First-principles data

Zr<sub>3</sub>Mn<sub>2</sub>Ga<sub>6</sub> (space group Pmmn) by r²SCAN → total spin moment 0.00 μB per formula unit
Fe<sub>2</sub>Pt<sub>3</sub>Ni<sub>3</sub> (space group Cmmm) by r²SCAN (remark: another spin order may be lower) → magnetic moment 10.50 μB/formula unit
orthorhombic Cu<sub>3</sub>AsS<sub>4</sub> by HSE06+D3 → net moment per formula unit 0.00 μB
ZrTiN (space group Pmmn) by r²SCAN → total magnetic moment per formula unit 0.00 μB
Bi16Mg7ScO48 (space group Fmmm) by r2SCANh → magnetic moment 0.00 μB per formula unit
Ca4Mg3CdAs4I4 (space group P-3m1) by HSE → total magnetic moment 0.00 μB/formula unit
Si<sub>7</sub>PH<sub>7</sub> (space group Pm) by r2SCAN+rVV10 → magnetic moment 0.00 μB/formula unit
YFe<sub>2</sub>Ni (space group R-3m) by r²SCAN → net magnetic moment 5.10 μB/formula unit
CdCoF4 (space group Cmmm) by mBJ (remark: another spin order may be lower) → net magnetic moment 3.0 μB/formula unit
BaSrCaFeS<sub>6</sub> (space group F-43m) by r2SCAN+rVV10 (remark: another spin order may be lower) → magnetic moment 3.61 μB per formula unit
C<sub>6</sub>H<sub>4</sub>Cl<sub>2</sub>MnN<sub>2</sub> (space group P2<sub>1</sub>/c) by r2SCAN+rVV10 → magnetic moment 0.00 μB/formula unit
CrFe<sub>5</sub>Pt (space group R3m) by r²SCAN (remark: doubtful; another spin order may be lower) → total magnetization per formula unit 12.45 μB
SrBi<sub>2</sub>O<sub>6</sub> (space group P-31m) by r²SCAN → total magnetization per formula unit 0.00 μB
NSO<sub>3</sub>F<sub>3</sub> (space group P1) by r2SCAN+D3 → total magnetization per formula unit 0.00 μB
K<sub>5</sub>Pa<sub>4</sub>Ir<sub>12</sub>Si<sub>12</sub> (space group Cmmm) by r2SCAN+rVV10 → net moment per formula unit 0.00 μB
scandium(II) oxide (space group Pmmn) by r²SCAN → total magnetization per formula unit 0.00 μB
K2NiF4-type La<sub>2</sub>CoO<sub>4</sub> by r2SCAN+U → total magnetic moment per formula unit 0.00 μB
SrCaMn<sub>2</sub>O<sub>4</sub> (space group R-3m) by r2SCAN+U → total magnetic moment 0.00 μB per formula unit
Hf<sub>3</sub>VN<sub>4</sub> (space group Pmmm) by r²SCAN (remark: another spin order may be lower) → magnetic moment 2.16 μB/formula unit
caesium silver bismuth bromide double perovskite by optB86b-vdW → net magnetic moment 0.00 μB/formula unit
Ca<sub>2</sub>PtFeN (space group P4/mmm) by GGA-PBEsol (remark: another spin order may be lower) → magnetic moment per formula unit 1.01 μB
Hf2S (space group P-3m1) by r²SCAN → magnetic moment 0.00 μB per formula unit
MgSc<sub>5</sub>Mn<sub>3</sub>Ni<sub>3</sub> (space group Imm2) by GGA-PBEsol (remark: another spin order may be lower) → magnetic moment 7.11 μB/formula unit
LaTiGe (space group P4/nmm) by GGA-PBEsol (remark: doubtful) → magnetic moment per formula unit 0.11 μB